Simulation summary

La1 Sc1 Se6 Y2 in R3 / r2SCAN+rVV10 / volume of the conventional unit cell (hexagonal axes) 854.1 Å³ / number of formula units Z 3
Li3 O4 V1 in I-43m / r2SCAN+U / volume of the conventional unit cell 533.8 Å³ / number of atoms in the cell 64
thiospinel CuCo2S4 / MACE-MPA-0 (machine-learned potential) / volume of the conventional unit cell 858.6 Å³ / number of atoms in the cell 56
H4 Na8 O7 in C2/m / r2SCAN+rVV10 / volume of the conventional unit cell (Z = 2) 424.1 Å³
Se3 Si1 Tl2 in P-1 / DFT-r2SCAN / volume of the conventional unit cell (Z = 2) 360.5 Å³ / volume per atom 30.04 Å³
La1 O2 Rb1 in R-3m / DFT-PBEsol / volume of the conventional unit cell (hexagonal axes) 231.5 Å³ / number of formula units Z 3
C1 Ca1 F1 K1 O3 in P-6m2 / CHGNet 0.3.0 (machine-learned potential) / volume of the conventional unit cell (7 atoms) 103.5 Å³
Hf1 N1 Nb1 in P3m1 / DFT-PBEsol / volume of the conventional unit cell (3 atoms) 42.64 Å³
Ba2 Co2 O5 in P2_1 / r2SCANh / volume of the conventional unit cell (18 atoms) 274.0 Å³
wurtzite BeTe / GFN1-xTB (tight binding) / volume of the conventional unit cell (4 atoms) 85.67 Å³ / volume per atom 21.42 Å³
Ge1 Si2 in Imma / GFN1-xTB (tight binding) / volume of the conventional unit cell (12 atoms) 272.4 Å³
Cu2 Ga1 Ti1 in P4/mmm / OFR2 / volume of the conventional unit cell 53.79 Å³ / number of atoms in the cell 4
Co4Al3Ge in Pmmm / DFT-PBEsol / volume of the conventional unit cell (8 atoms) 90.90 Å³ / volume per atom 11.36 Å³
K1 O3 V1 in C2/c / r2SCAN+U / volume of the conventional unit cell 678.8 Å³ / number of formula units Z 8 / volume per atom 16.97 Å³
PbCd4SSe4 in R3m / MACE-MPA-0 (machine-learned potential) / volume of the conventional unit cell (hexagonal axes) 727.4 Å³ / number of formula units Z 3
Ba2In2O5 in C2/m / MACE-MPA-0 (machine-learned potential) / volume of the conventional unit cell (Z = 2) 327.5 Å³
S5 Sc2 Zr1 in C2/m / r2SCAN+D3 / volume of the conventional unit cell 352.3 Å³ / number of formula units Z 2 / volume per atom 22.02 Å³
Al1 Nb1 W1 in Cmcm / DFT-r2SCAN / volume of the conventional unit cell (Z = 4) 195.5 Å³ / volume per atom 16.30 Å³
As4 Ga1 In3 in R3m / DFT-r2SCAN / volume of the conventional unit cell (hexagonal axes) 649.9 Å³ / number of formula units Z 3
Bi1 O4 Ta1 in I4_1/amd / DFT-r2SCAN / volume of the conventional unit cell (Z = 4) 377.8 Å³ / volume per atom 15.74 Å³
Ag2 Al3 Ca3 Mg1 Tl6 in F222 / DFT-PBEsol / volume of the conventional unit cell 1467 Å³ / number of formula units Z 4
B2 Pt7 Sr3 in R-3m / DFT-r2SCAN / volume of the conventional unit cell (hexagonal axes, 36 atoms) 627.1 Å³
delafossite CuAlO2 in R-3m / optB88-vdW / volume of the conventional unit cell (hexagonal axes, Z = 3) 122.9 Å³
Ba2 Nb1 O6 Y1 in P4/mmm / MACE-MPA-0 (machine-learned potential) / volume of the conventional unit cell (Z = 1) 158.8 Å³
NaZn2Al4 in Cmmm / DFT-r2SCAN / volume of the conventional unit cell (Z = 2) 253.4 Å³
ordered Zr0.25Ti0.75O2 in Immm / DFT-PBEsol / volume of the conventional unit cell 262.5 Å³ / number of atoms in the cell 24
P1 S4 Tl3 in Pnma / optB86b-vdW / volume of the conventional unit cell (Z = 4) 855.4 Å³ / volume per atom 26.73 Å³
LiV2Os in Fm-3m / DFT-r2SCAN / volume of the conventional unit cell (Z = 4) 216.8 Å³
Ba6AsS3Br2 in C2/m / r2SCAN+rVV10 / volume of the conventional unit cell 825.4 Å³ / number of formula units Z 2
Mg5SSe4 in Immm / PET-OMAD-S (machine-learned potential) / volume of the conventional unit cell 392.7 Å³ / number of formula units Z 2 / volume per atom 19.64 Å³
Ge2 Si1 Sn1 in R3m / MACE-MPA-0 (machine-learned potential) / volume of the conventional unit cell (hexagonal axes) 303.1 Å³ / number of formula units Z 3 / volume per atom 25.26 Å³
ordered WS1.5Se0.5 in Cm / rev-vdW-DF2 / volume of the conventional unit cell (12 atoms) 223.9 Å³